First-principles data

In₃Al₁₃S₂₁ [#8] by r2SCAN -> E_above_hull 7 meV/atom, atomization energy per atom 4.29 eV/atom, density ρ 2.64 g/cm³
C7H8O3 [P21/c] by r2SCAN+rVV10 -> E_above_hull 249 meV/atom, atomization energy per atom 4.83 eV/atom, density ρ 1.55 g/cm³
Tl₂Sc₂SnS₆ [#12] by r2SCAN+rVV10 -> E_above_hull 26 meV/atom, atomization energy per atom 4.47 eV/atom, density ρ 4.93 g/cm³, SOC-corrected formation energy -1.255 eV/atom
RbAg₂NbBr₈ [#2] by r2SCAN+rVV10 -> E_above_hull 75 meV/atom, atomization energy per atom 3.08 eV/atom, density ρ 4.53 g/cm³
Na₂TlInI₆ [#146] by r2SCAN+rVV10 -> E_above_hull 53 meV/atom, atomization energy per atom 2.53 eV/atom, density ρ 4.80 g/cm³, SOC-corrected formation energy -0.911 eV/atom
CsLuHgTe₃ [#63] by r2SCAN+rVV10 -> E_above_hull 0.0 meV/atom, atomization energy per atom 3.40 eV/atom, density ρ 6.88 g/cm³, SOC-corrected formation energy -1.128 eV/atom
C₂H₁₀F₄MoN₂O₂ [#2] by r2SCAN+U+rVV10 -> E_above_hull 95 meV/atom, density ρ 2.41 g/cm³
NiInCr₄Se₈ [#216] by r2SCAN -> E_above_hull 0.0 meV/atom, atomization energy per atom 3.70 eV/atom, density ρ 5.66 g/cm³
YCu2ScTe4 [P2/m] by r2SCAN+rVV10 -> E_above_hull 29 meV/atom, atomization energy per atom 4.33 eV/atom, density ρ 5.98 g/cm³, SOC-corrected formation energy -0.963 eV/atom
Tl₂VF₅ [#15] by r2SCAN+U -> E_above_hull 0.0 meV/atom, density ρ 6.83 g/cm³, SOC-corrected formation energy -2.565 eV/atom
EuCd₂I₆ [#166] by r2SCAN+rVV10 -> E_above_hull 20 meV/atom, atomization energy per atom 2.60 eV/atom, density ρ 5.52 g/cm³, SOC-corrected formation energy -1.056 eV/atom
AsBr₅Cl₆ [#2] by r2SCAN+rVV10 -> E_above_hull 39 meV/atom, atomization energy per atom 1.86 eV/atom, density ρ 3.32 g/cm³